* WMoO6 [P21/c]: r2SCAN+U atomic volume 14.0 Å3/atom